First-principles data

| formula | symmetry | case | lab value | functional | strong-absorption onset (α = 10 μm⁻¹) [eV] | reflectivity R(λ = 589 nm) [%] | RI at 589 nm | absorption index k at 589 nm | RI at 193 nm | absorption index k at 193 nm |
|---|---|---|---|---|---|---|---|---|---|---|
| trigonal zinc monoxide | P3m1, No. 156 | -1.2% strain applied along the [11-20] axis | unstrained ZnO (zincite, P63mc): refractive index = 2.013 (at 589 nm) | PBEsol | 2.534 | 13.98 | 2.096 | 0.401 | 2.071 | 0.614 |
| tetragonal AlBaInPo4 | P422, No. 89 | - | - | HSE06 | 2.052 | 35.75 | 3.878 | 0.592 | 1.333 | 2.054 |
| tetragonal calcium zirconium trioxide | P4/mbm, No. 127 | - | CaZrO3 (orthorhombic perovskite, Pnma): refractive index = 2.05 (at 589 nm, least principal value) | HSE06 | 5.852 | 10.62 | 1.967 | 0.000 | 2.580 | 0.423 |
| Cs2PbZn2S4 | C2/m | +1.6% biaxial strain in the (001) plane, other dimensions held | - | PBEsol | 2.879 | 23.51 | 2.882 | 0.033 | 2.000 | 1.496 |
| tetragonal Ca2O6TiZr | P4/mmm, No. 123 | - | - | evGW0@PBEsol | 5.542 | 11.51 | 2.027 | 0.000 | 2.928 | 0.895 |
| tetragonal magnesium indium selenide | I422, No. 97 | pressurized to 4 GPa | - | HSE06 | 2.678 | 27.84 | 3.224 | 0.172 | 2.117 | 2.116 |
| HfZr2TiO8 | I4/mmm | - | - | HSE06 | 3.966 | 16.73 | 2.384 | 0.000 | 2.783 | 1.191 |
| InGaS2Se | Cmc21 | - | - | HSE06+D3(BJ) | 3.418 | 21.36 | 2.719 | 0.000 | 2.805 | 1.735 |
| triclinic Cd3GeO4 | P1, No. 1 | at the lattice parameters of Hg3GeO4 | - | r²SCAN | 2.354 | 21.06 | 2.689 | 0.131 | 1.562 | 0.735 |
| tetragonal AlCuGa4Te8 | P-42m, No. 111 | -3% strain applied along the [001] axis | - | r²SCAN | 1.651 | 32.04 | 3.462 | 0.684 | 1.483 | 2.322 |
| KTaN2 | Fd-3m | - | - | r2SCAN0 | 4.088 | 14.02 | 2.197 | 0.000 | 1.644 | 0.879 |
| CdAs2 | I4122 | +2% biaxial strain in the (110) plane, other dimensions held | - | r2SCAN+D3(BJ) | 1.742 | 43.75 | 4.644 | 1.082 | 1.233 | 2.189 |